Computed values

r2SCAN with spin–orbit coupling gives electrons in the conduction band of SnCa<sub>4</sub>Se<sub>5</sub> [C2/m] a thermopower S with 1e+18 carriers/cm³ at 900 K of -649 μV K⁻¹, a thermopower S with 1e+19 carriers/cm³ at 900 K of -451 μV K⁻¹, a thermopower S with 1e+20 carriers/cm³ at 900 K of -257 μV K⁻¹ and a thermopower S with 1e+21 carriers/cm³ at 900 K of -90 μV K⁻¹.
HSE06 with spin–orbit coupling predicts that hole carriers in wurtzite CuH has a thermopower S with 1e+18 carriers/cm³ at 900 K of 706 μV K⁻¹, a thermopower S with 1e+19 carriers/cm³ at 900 K of 508 μV K⁻¹, a thermopower S with 1e+20 carriers/cm³ at 900 K of 314 μV K⁻¹ and a thermopower S with 1e+21 carriers/cm³ at 900 K of 146 μV K⁻¹.
HSE06 with spin–orbit coupling predicts that hole carriers in SnBa<sub>2</sub>Te<sub>2</sub>S<sub>2</sub> [P2<sub>1</sub>/m] has a thermopower S with 1e+18 carriers/cm³ at 900 K of 580 μV K⁻¹, a thermopower S with 1e+19 carriers/cm³ at 900 K of 384 μV K⁻¹, a thermopower S with 1e+20 carriers/cm³ at 900 K of 199 μV K⁻¹ and a thermopower S with 1e+21 carriers/cm³ at 900 K of 64 μV K⁻¹.
r2SCAN with spin–orbit coupling gives holes in BaSr3Bi2O [I4mm] (remark: The undoped crystal's own electrons and holes change the coefficient by 10 μV/K or more up to 10¹⁹ per cm³ at 900 K, and the second set's often at heavier doping and lower temperature too. Those values hang on the gap, and on giving electrons and holes the same relaxation time. r2SCAN usually makes a gap too narrow. HSE06 gives these bands a gap of 0.68 eV) a thermopower S with 1e+18 carriers/cm³ at 900 K of 191 μV K⁻¹, a thermopower S with 1e+19 carriers/cm³ at 900 K of 311 μV K⁻¹, a thermopower S with 1e+20 carriers/cm³ at 900 K of 143 μV K⁻¹ and a thermopower S with 1e+21 carriers/cm³ at 900 K of 58 μV K⁻¹.
HSE06 with spin–orbit coupling gives electrons in the conduction band of Sr<sub>2</sub>PN<sub>3</sub> [Cmce] a thermopower S with 1e+18 carriers/cm³ at 900 K of -639 μV K⁻¹, a thermopower S with 1e+19 carriers/cm³ at 900 K of -442 μV K⁻¹, a thermopower S with 1e+20 carriers/cm³ at 900 K of -255 μV K⁻¹ and a thermopower S with 1e+21 carriers/cm³ at 900 K of -101 μV K⁻¹.
HSE06 with spin–orbit coupling predicts that hole carriers in CsCaCO<sub>3</sub>F [P-62m] (remark: The holes are so heavy that they may hop rather than move in bands, which the calculation assumes) has a thermopower S with 1e+18 carriers/cm³ at 900 K of 737 μV K⁻¹, a thermopower S with 1e+19 carriers/cm³ at 900 K of 539 μV K⁻¹, a thermopower S with 1e+20 carriers/cm³ at 900 K of 339 μV K⁻¹ and a thermopower S with 1e+21 carriers/cm³ at 900 K of 129 μV K⁻¹.
HSE06 with spin–orbit coupling predicts that electrons in the conduction band of TaBa<sub>3</sub>NaO<sub>6</sub> [R-3c] has a thermopower S with 1e+18 carriers/cm³ at 900 K of -715 μV K⁻¹, a thermopower S with 1e+19 carriers/cm³ at 900 K of -516 μV K⁻¹, a thermopower S with 1e+20 carriers/cm³ at 900 K of -319 μV K⁻¹ and a thermopower S with 1e+21 carriers/cm³ at 900 K of -123 μV K⁻¹.
HSE06 with spin–orbit coupling gives hole carriers in GaSrAsO [P6<sub>3</sub>mc] a thermopower S with 1e+18 carriers/cm³ at 900 K of 608 μV K⁻¹, a thermopower S with 1e+19 carriers/cm³ at 900 K of 412 μV K⁻¹, a thermopower S with 1e+20 carriers/cm³ at 900 K of 234 μV K⁻¹ and a thermopower S with 1e+21 carriers/cm³ at 900 K of 101 μV K⁻¹.
r2SCAN with spin–orbit coupling gives hole carriers in tetragonal AgO (remark: The undoped crystal's own electrons and holes change the coefficient by 10 μV/K or more up to 10¹⁹ per cm³ at 300 K, up to 10²⁰ at 600 K and up to 10²¹ at 900 K, and the second set's often at heavier doping and lower temperature too. Those values, of which some even have their sign reversed, hang on the gap, and on giving electrons and holes the same relaxation time. r2SCAN usually makes a gap too narrow. HSE06 gives these bands a gap of 0.89 eV) a thermopower S with 1e+18 carriers/cm³ at 900 K of -14 μV K⁻¹, a thermopower S with 1e+19 carriers/cm³ at 900 K of -8 μV K⁻¹, a thermopower S with 1e+20 carriers/cm³ at 900 K of 51 μV K⁻¹ and a thermopower S with 1e+21 carriers/cm³ at 900 K of 177 μV K⁻¹.
HSE06 with spin–orbit coupling gives electrons in the conduction band of Ag<sub>2</sub>SiS<sub>3</sub> [Cc] a thermopower S with 1e+18 carriers/cm³ at 900 K of -456 μV K⁻¹, a thermopower S with 1e+19 carriers/cm³ at 900 K of -262 μV K⁻¹ and a thermopower S with 1e+20 carriers/cm³ at 900 K of -102 μV K⁻¹.
r2SCAN with spin–orbit coupling gives hole carriers in In<sub>8</sub>Ba<sub>8</sub>O<sub>19</sub> [Cm] (remark: The holes are so heavy that they may hop rather than move in bands, which the calculation assumes) a thermopower S with 1e+18 carriers/cm³ at 900 K of 804 μV K⁻¹, a thermopower S with 1e+19 carriers/cm³ at 900 K of 606 μV K⁻¹, a thermopower S with 1e+20 carriers/cm³ at 900 K of 408 μV K⁻¹ and a thermopower S with 1e+21 carriers/cm³ at 900 K of 216 μV K⁻¹.
HSE06 with spin–orbit coupling predicts that electrons in the conduction band of WSr<sub>2</sub>O<sub>5</sub> [Pnma] has a thermopower S with 1e+18 carriers/cm³ at 900 K of -742 μV K⁻¹, a thermopower S with 1e+19 carriers/cm³ at 900 K of -544 μV K⁻¹, a thermopower S with 1e+20 carriers/cm³ at 900 K of -344 μV K⁻¹ and a thermopower S with 1e+21 carriers/cm³ at 900 K of -138 μV K⁻¹.
HSE06 with spin–orbit coupling predicts that hole carriers in IrAgS<sub>2</sub> [P2<sub>1</sub>/m] has a thermopower S with 1e+18 carriers/cm³ at 900 K of 754 μV K⁻¹, a thermopower S with 1e+19 carriers/cm³ at 900 K of 556 μV K⁻¹, a thermopower S with 1e+20 carriers/cm³ at 900 K of 358 μV K⁻¹ and a thermopower S with 1e+21 carriers/cm³ at 900 K of 169 μV K⁻¹.
r2SCAN with spin–orbit coupling gives hole carriers in PbS [Pnma] (remark: The undoped crystal's own electrons and holes change the coefficient by 10 μV/K or more up to 10¹⁸ per cm³ at 900 K, and the second set's often at heavier doping and lower temperature too. Those values hang on the gap, and on giving electrons and holes the same relaxation time. r2SCAN usually makes a gap too narrow. HSE06 gives these bands a gap of 1.31 eV) a thermopower S with 1e+18 carriers/cm³ at 900 K of 641 μV K⁻¹, a thermopower S with 1e+19 carriers/cm³ at 900 K of 487 μV K⁻¹, a thermopower S with 1e+20 carriers/cm³ at 900 K of 300 μV K⁻¹ and a thermopower S with 1e+21 carriers/cm³ at 900 K of 154 μV K⁻¹.
r2SCAN with spin–orbit coupling gives electrons in the conduction band of Ta<sub>2</sub>MgS<sub>4</sub> [Imm2] (remark: The undoped crystal's own electrons and holes change the coefficient by 10 μV/K or more up to 10¹⁸ per cm³ at 300 K, up to 10¹⁹ at 600 K and up to 10²⁰ at 900 K, and the second set's often at heavier doping and lower temperature too. Those values hang on the gap, and on giving electrons and holes the same relaxation time. r2SCAN usually makes a gap too narrow. HSE06 gives these bands a gap of 0.48 eV) a thermopower S with 1e+18 carriers/cm³ at 900 K of -61 μV K⁻¹, a thermopower S with 1e+19 carriers/cm³ at 900 K of -116 μV K⁻¹, a thermopower S with 1e+20 carriers/cm³ at 900 K of -263 μV K⁻¹ and a thermopower S with 1e+21 carriers/cm³ at 900 K of -125 μV K⁻¹.
HSE06 with spin–orbit coupling predicts that hole carriers in IrSbP [P2<sub>1</sub>/c] has a thermopower S with 1e+18 carriers/cm³ at 900 K of 684 μV K⁻¹, a thermopower S with 1e+19 carriers/cm³ at 900 K of 488 μV K⁻¹, a thermopower S with 1e+20 carriers/cm³ at 900 K of 295 μV K⁻¹ and a thermopower S with 1e+21 carriers/cm³ at 900 K of 126 μV K⁻¹.
r2SCAN with spin–orbit coupling gives hole carriers in Ta<sub>4</sub>Ca<sub>5</sub>O<sub>15</sub> [P-3m1] a thermopower S with 1e+18 carriers/cm³ at 900 K of 784 μV K⁻¹, a thermopower S with 1e+19 carriers/cm³ at 900 K of 586 μV K⁻¹, a thermopower S with 1e+20 carriers/cm³ at 900 K of 390 μV K⁻¹ and a thermopower S with 1e+21 carriers/cm³ at 900 K of 212 μV K⁻¹.
r2SCAN with spin–orbit coupling gives electrons in the conduction band of WCaBa<sub>2</sub>O<sub>6</sub> [I4/m] a thermopower S with 1e+18 carriers/cm³ at 900 K of -746 μV K⁻¹, a thermopower S with 1e+19 carriers/cm³ at 900 K of -547 μV K⁻¹, a thermopower S with 1e+20 carriers/cm³ at 900 K of -350 μV K⁻¹ and a thermopower S with 1e+21 carriers/cm³ at 900 K of -164 μV K⁻¹.
r2SCAN with spin–orbit coupling predicts that hole carriers in CaGeP<sub>2</sub>O<sub>8</sub> [C2/c] has a thermopower S with 1e+18 carriers/cm³ at 900 K of 776 μV K⁻¹, a thermopower S with 1e+19 carriers/cm³ at 900 K of 578 μV K⁻¹, a thermopower S with 1e+20 carriers/cm³ at 900 K of 381 μV K⁻¹ and a thermopower S with 1e+21 carriers/cm³ at 900 K of 192 μV K⁻¹.
r2SCAN with spin–orbit coupling gives holes in MgBeS2 [Cm] a thermopower S with 1e+18 carriers/cm³ at 900 K of 748 μV K⁻¹, a thermopower S with 1e+19 carriers/cm³ at 900 K of 550 μV K⁻¹, a thermopower S with 1e+20 carriers/cm³ at 900 K of 354 μV K⁻¹ and a thermopower S with 1e+21 carriers/cm³ at 900 K of 179 μV K⁻¹.
r2SCAN with spin–orbit coupling predicts that electrons in the conduction band of 3R-ScCuO<sub>2</sub> has a thermopower S with 1e+18 carriers/cm³ at 900 K of -748 μV K⁻¹, a thermopower S with 1e+19 carriers/cm³ at 900 K of -550 μV K⁻¹, a thermopower S with 1e+20 carriers/cm³ at 900 K of -354 μV K⁻¹ and a thermopower S with 1e+21 carriers/cm³ at 900 K of -175 μV K⁻¹.
r2SCAN with spin–orbit coupling predicts that hole carriers in alpha-Sn<sub>2</sub>P<sub>2</sub>O<sub>7</sub> has a thermopower S with 1e+18 carriers/cm³ at 900 K of 776 μV K⁻¹, a thermopower S with 1e+19 carriers/cm³ at 900 K of 578 μV K⁻¹, a thermopower S with 1e+20 carriers/cm³ at 900 K of 380 μV K⁻¹ and a thermopower S with 1e+21 carriers/cm³ at 900 K of 186 μV K⁻¹.
HSE06 with spin–orbit coupling gives electrons in the conduction band of Nb<sub>2</sub>C [P-3m1] a thermopower S with 1e+18 carriers/cm³ at 900 K of -59 μV K⁻¹, a thermopower S with 1e+19 carriers/cm³ at 900 K of -59 μV K⁻¹, a thermopower S with 1e+20 carriers/cm³ at 900 K of -59 μV K⁻¹ and a thermopower S with 1e+21 carriers/cm³ at 900 K of -57 μV K⁻¹.
r2SCAN with spin–orbit coupling predicts that electrons in ZnCN2 [R-3m] has a thermopower S with 1e+18 carriers/cm³ at 900 K of -684 μV K⁻¹, a thermopower S with 1e+19 carriers/cm³ at 900 K of -486 μV K⁻¹, a thermopower S with 1e+20 carriers/cm³ at 900 K of -291 μV K⁻¹ and a thermopower S with 1e+21 carriers/cm³ at 900 K of -119 μV K⁻¹.
HSE06 with spin–orbit coupling gives hole carriers in BiLuO<sub>3</sub> [Pnma] a thermopower S with 1e+18 carriers/cm³ at 900 K of 738 μV K⁻¹, a thermopower S with 1e+19 carriers/cm³ at 900 K of 540 μV K⁻¹, a thermopower S with 1e+20 carriers/cm³ at 900 K of 344 μV K⁻¹ and a thermopower S with 1e+21 carriers/cm³ at 900 K of 165 μV K⁻¹.
r2SCAN with spin–orbit coupling predicts that electrons in the conduction band of SnBi<sub>2</sub>Se<sub>4</sub> [R-3m] (remark: The undoped crystal's own electrons and holes change the coefficient by 10 μV/K or more up to 10¹⁸ per cm³ at 300 K, up to 10¹⁹ at 600 K and up to 10²⁰ at 900 K, and the second set's often at heavier doping and lower temperature too. Those values, of which some even have their sign reversed, hang on the gap, and on giving electrons and holes the same relaxation time. r2SCAN usually makes a gap too narrow. HSE06 gives these bands a gap of 0.20 eV) has a thermopower S with 1e+18 carriers/cm³ at 900 K of 54 μV K⁻¹, a thermopower S with 1e+19 carriers/cm³ at 900 K of 31 μV K⁻¹ and a thermopower S with 1e+20 carriers/cm³ at 900 K of -88 μV K⁻¹.
r2SCAN with spin–orbit coupling predicts that electrons in the conduction band of Sn<sub>3</sub>SrSe<sub>4</sub> [Pm] (remark: The undoped crystal's own electrons and holes change the coefficient by 10 μV/K or more up to 10¹⁸ per cm³ at 900 K, and the second set's often at heavier doping and lower temperature too. Those values hang on the gap, and on giving electrons and holes the same relaxation time. r2SCAN usually makes a gap too narrow. HSE06 gives these bands a gap of 0.83 eV) has a thermopower S with 1e+18 carriers/cm³ at 900 K of -333 μV K⁻¹, a thermopower S with 1e+19 carriers/cm³ at 900 K of -417 μV K⁻¹, a thermopower S with 1e+20 carriers/cm³ at 900 K of -234 μV K⁻¹ and a thermopower S with 1e+21 carriers/cm³ at 900 K of -99 μV K⁻¹.
HSE06 with spin–orbit coupling gives electrons in the conduction band of kesterite-type ZnCu<sub>2</sub>GeTe<sub>4</sub> a thermopower S with 1e+18 carriers/cm³ at 900 K of -62 μV K⁻¹, a thermopower S with 1e+19 carriers/cm³ at 900 K of -241 μV K⁻¹, a thermopower S with 1e+20 carriers/cm³ at 900 K of -179 μV K⁻¹ and a thermopower S with 1e+21 carriers/cm³ at 900 K of -82 μV K⁻¹.
r2SCAN with spin–orbit coupling gives hole carriers in SbSeS<sub>5</sub> [P1] a thermopower S with 1e+18 carriers/cm³ at 900 K of 764 μV K⁻¹, a thermopower S with 1e+19 carriers/cm³ at 900 K of 566 μV K⁻¹, a thermopower S with 1e+20 carriers/cm³ at 900 K of 368 μV K⁻¹ and a thermopower S with 1e+21 carriers/cm³ at 900 K of 169 μV K⁻¹.
r2SCAN with spin–orbit coupling gives hole carriers in RuSbP [Pmn2<sub>1</sub>] (remark: The undoped crystal's own electrons and holes change the coefficient by 10 μV/K or more up to 10¹⁸ per cm³ at 300 K, up to 10²⁰ at 600 K and up to 10²⁰ at 900 K, and the second set's often at heavier doping and lower temperature too. Those values hang on the gap, and on giving electrons and holes the same relaxation time. r2SCAN usually makes a gap too narrow. HSE06 gives these bands a gap of 0.61 eV) a thermopower S with 1e+18 carriers/cm³ at 900 K of 1 μV K⁻¹, a thermopower S with 1e+19 carriers/cm³ at 900 K of 26 μV K⁻¹, a thermopower S with 1e+20 carriers/cm³ at 900 K of 193 μV K⁻¹ and a thermopower S with 1e+21 carriers/cm³ at 900 K of 173 μV K⁻¹.
HSE06 with spin–orbit coupling gives electrons in BaAu2F8 [I-4] (remark: The electrons are so heavy that they may hop rather than move in bands, which the calculation assumes) a thermopower S with 1e+18 carriers/cm³ at 900 K of -827 μV K⁻¹, a thermopower S with 1e+19 carriers/cm³ at 900 K of -628 μV K⁻¹, a thermopower S with 1e+20 carriers/cm³ at 900 K of -430 μV K⁻¹ and a thermopower S with 1e+21 carriers/cm³ at 900 K of -229 μV K⁻¹.
HSE06 with spin–orbit coupling gives electrons in the conduction band of CaZr<sub>4</sub>P<sub>6</sub>O<sub>24</sub> [R-3] (remark: The electrons are so heavy that they may hop rather than move in bands, which the calculation assumes) a thermopower S with 1e+18 carriers/cm³ at 900 K of -787 μV K⁻¹, a thermopower S with 1e+19 carriers/cm³ at 900 K of -588 μV K⁻¹, a thermopower S with 1e+20 carriers/cm³ at 900 K of -390 μV K⁻¹ and a thermopower S with 1e+21 carriers/cm³ at 900 K of -188 μV K⁻¹.